First-principles data

At the DFT (PBEsol) level, orthorhombic Co₂IrCu₂Al₃ (No. 25) (remark: another spin order may be lower) shows a net magnetic moment of 0.92 μB per formula unit.
According to rVV10, orthorhombic TiMnO₄ (No. 65) (remark: other calculations of this phase find no net moment) has a magnetic moment per formula unit of 3.0 μB.
According to r2SCAN meta-GGA, rhombohedral Sc₂Al₂Si₃ (No. 166) has a magnetic moment of 0.00 μB/formula unit.
At the DFT (PBEsol) level, UNb2B4 (Immm) shows a magnetic moment of 0.00 μB/formula unit.
According to r²SCAN+rVV10, monoclinic K₂CdU₂Se₆ (No. 12) has a total spin moment of 4.00 μB per formula unit.
According to r2SCAN meta-GGA, tetragonal Hg₃Zn₃Se₄S₂ (No. 122) has a magnetic moment of 0.00 μB per formula unit.
At the vdW-DF3-opt2 level, rhombohedral La₂AsCl₂ (No. 166) shows a net moment of 0.00 μB/formula unit.
At the DFT (PBEsol) level, tetragonal ZrNbC (No. 129) shows a M_tot of 0.00 μB per formula unit.
At the AM05 level, monoclinic FeCo₂Ni (No. 10) (remark: another spin order may be lower) shows a net moment of 6.47 μB/formula unit.
At the r2SCAN meta-GGA level, Fe2Ga3 (P4/m) shows a total magnetic moment of 3.8 μB/formula unit.
According to r2SCAN meta-GGA, orthorhombic V₅Mn₆Ge (No. 65) has a net moment of 5.09 μB/formula unit.
According to DFT (PBEsol), τ-manganese aluminum (remark: other calculations of this phase find no net moment) has a net moment per formula unit of 2.27 μB.
According to r2SCAN meta-GGA, orthorhombic V₅MnRu₆ (No. 65) (remark: not the ground state) has a magnetic moment of 6.57 μB per formula unit.
According to r2SCAN meta-GGA, orthorhombic Y₆CoNi (No. 26) has a magnetic moment per formula unit of 1.08 μB.
According to HSE06 hybrid DFT, half-Heusler ScPtSb (F-43m) has a M_tot per f.u. of 0.00 μB.
At the LAK level, calcite-type manganous carbonate (remark: in its own antiferromagnetic order) shows a net moment per formula unit of 0.00 μB.
According to HSE06 hybrid DFT, trigonal MgPdTeO₆ (No. 149) has a magnetic moment per formula unit of 0.00 μB.
According to r²SCAN+U, Y2Ni2O5 (C2/m) has a magnetic moment of 0.00 μB per formula unit.
According to r2SCAN meta-GGA, MoAl5 (R-3c) has a total spin moment per formula unit of 0.00 μB.
According to HSE06 hybrid DFT, NbV3As4Te4 (C2) (remark: another spin order may be lower) has a magnetic moment per formula unit of 3.79 μB.
According to HSE06+D3, trigonal Rb₆OSe₂ (No. 147) has a total spin moment per formula unit of 0.00 μB.
At the r2SCAN meta-GGA level, orthorhombic Ru₅Ir₆Co (No. 71) (remark: other calculations of this phase find no net moment) shows a magnetic moment per formula unit of 2.29 μB.
At the vdW-DF2 level, Mn2PdFe9 (P4/mmm) (remark: another spin order may be lower) shows a magnetic moment of 20.30 μB per formula unit.
According to LDA (VWN), 2H-vanadium(IV) telluride (remark: other calculations of this phase find no net moment) has a net moment per formula unit of 0.79 μB.
According to r2SCAN meta-GGA, tetragonal EuBi₂O₄Br (No. 123) has a magnetic moment of 0.00 μB per formula unit.
According to r2SCAN meta-GGA, triclinic CaMg₅Te₂O₁₂ (No. 1) has a magnetic moment of 0.00 μB/formula unit.
According to r2SCAN meta-GGA, fluorite-type CuAl2 (Fm-3m) has a net moment of 0.00 μB/formula unit.
At the HSE06 hybrid DFT level, Fe2Co5Ni2Pd3 (C2/m) (remark: doubtful: the cells may be in different spin or electronic states, so their differences needn't come from the stated change; another spin order may be lower) shows a total magnetic moment of 19.22 μB per formula unit.
According to r2SCAN meta-GGA, tetragonal LiPd₂F₅ (No. 141) has a net moment of 0.00 μB/formula unit.
According to optPBE-vdW, TmZnAl (P63/mmc) (remark: other calculations of this phase find no net moment) has a total spin moment per formula unit of 1.34 μB.
At the SCAN level, orthorhombic V₂HfMoS₈ (No. 65) (remark: another spin order may be lower) shows a net magnetic moment of 3.73 μB/formula unit.
According to r2SCAN meta-GGA, orthorhombic CsZnAlSe₃ (No. 17) has a magnetic moment of 0.00 μB per formula unit.